## hexagonal YHPo (P-6m2, hexagonal)
r2SCAN results
mn* parallel to the (001) plane: 0.49 mₑ
electron effective mass along c: 0.65 mₑ

## trigonal Ti5Na4O12
r2SCAN results
mn* parallel to the (001) plane: 1.8 mₑ
electron effective mass along c: 23 mₑ

## hexagonal Zn3HoP3 (P6_3/mmc, hexagonal)
r2SCAN results
mn* parallel to the (001) plane: 0.35 mₑ
electron effective mass along c: 2.5 mₑ

## C4H6CdClN2O4P (P-1)
r2SCAN+rVV10 results
electron effective mass along a direction 9° from [1−10]: 5.5 mₑ
electron effective mass along a direction 18° from [111]: 35 mₑ

## ZrSe2Cl12 (Fdd2)
r2SCAN+rVV10 results
electron effective mass me* along the b direction: 10 mₑ
conduction-band effective mass along a: 12 mₑ
electron effective mass along c: 16 mₑ

## β′-molybdic oxide
r2SCAN results
conduction-band effective mass along a: 0.37 mₑ
electron effective mass me* along the b direction: 0.61 mₑ
electron effective mass perpendicular to the ab plane: 11 mₑ

## monoclinic AuAgRb4P2 (C2/m, monoclinic)
r2SCAN+rVV10 results
electron effective mass in a direction tilted 2 degrees from the perpendicular to the ab plane: 0.20 mₑ
electron effective mass me* along the b direction: 0.59 mₑ
effective electron mass at 2° to the a direction: 0.71 mₑ

## C12H16O2 (P21/c)
r2SCAN+rVV10 results
effective mass of electrons at an angle of 7° to the crystallographic c axis: 3.7 mₑ
electron effective mass me* along the b direction: 7.0 mₑ
me* at 7° from the (100) plane normal: 30 mₑ

## orthorhombic nickel diselenite (NiSe2O5) (Pbcn, orthorhombic)
r2SCAN+U results
electron effective mass along c: 1.1 mₑ
conduction-band effective mass along a: 1.4 mₑ
electron effective mass me* along the b direction: 1.4 mₑ

## triclinic C7H7BBr2O4 (P-1, triclinic)
r2SCAN+rVV10 results
electron effective mass along a direction 8° from [10−1]: 1.1 mₑ
effective electron mass at 21° to the a direction: 11 mₑ
me* at 5° from the (010) plane normal: 25 mₑ

## monoclinic Tl2LiNaF8 (P2/m, monoclinic)
r2SCAN results
electron effective mass me* along the b direction: 0.45 mₑ
effective mass of electrons at an angle of 5° to the crystallographic c axis: 0.46 mₑ
me* at 5° from the (100) plane normal: 0.64 mₑ

## monoclinic NpCa2Rb3O6 (C2/m, monoclinic)
r2SCAN results
conduction-band effective mass along a: 7.0 mₑ
electron effective mass me* along the b direction: 10 mₑ

## rhombohedral potassium lutetium sulfide (KLuS2) (R-3m, rhombohedral)
r2SCAN results
mn* parallel to the (001) plane: 0.47 mₑ
electron effective mass along c: 0.73 mₑ

## triclinic CuPH2Se4 (P1, triclinic)
r2SCAN results
electron effective mass along a direction 18° from [1−1−1]: 1.0 mₑ
electron effective mass along a direction 17° from [111]: 1.6 mₑ
electron effective mass along a direction 8° from [01−1]: 2.4 mₑ

## tetragonal TaZrO4 (I4_1md, tetragonal)
r2SCAN results
mn* parallel to the (001) plane: 1.6 mₑ
electron effective mass along c: 2.0 mₑ